Computed values

PdAuSn6Sb2(1 0 0) surface in #5, slab thickness = 5.8 Å
functional: GGA-PBEsol
remark: doubtful: the cells may differ in a second way, such as a distortion that only some of them made, so their differences needn't come from the stated change
work function Φ: 3.9 eV

hexavanadium tridecaoxide(2 0 -1) surface in #12, terminated by VO over 2 O
functional: r²SCAN
work function Φ: 4.9 eV

Au5Cu2(0 0 1) surface in #15, slab thickness = 10.9 Å
functional: HSE
remark: doubtful: the cells may differ in a second way, such as a distortion that only some of them made, so their differences needn't come from the stated change
work function Φ: 4.9 eV

InAl8(1 0 0) surface in #139, slab thickness = 8.8 Å
functional: GGA-PBEsol
work function Φ: 3.9 eV

ZrPt6Zn5(0 1 0) surface in #65, slab thickness = 6.0 Å
functional: GGA-PBEsol
work function Φ: 4.8 eV

BaAlSi(1 1 0) surface in #198
functional: r²SCAN
work function Φ: 2.4 eV

Ti2WMoC4(0 1 0) surface in #12, slab thickness = 7.6 Å
functional: r²SCAN
work function Φ: 4.0 eV

MgHf2In3(0 1 0) surface in #65, terminated by MgIn over Hf
functional: r²SCAN
work function Φ: 4.2 eV

MnFe6Co4Al(0 0 1) surface in #51
functional: r²SCAN
work function Φ: 3.7 eV

NiCu11Ge3Sb in P21/m, (101) surface, no spin
functional: r²SCAN
work function Φ: 4.6 eV

La3Os2O10(1 1 1) surface in #12, terminated by half a plane of O over O, O, La, OsO, O and O
functional: r²SCAN
work function Φ: 5.1 eV

GaSi64 in P-43m, (111) surface, ending in Ga over 16 Si
functional: r²SCAN
work function Φ: 4.6 eV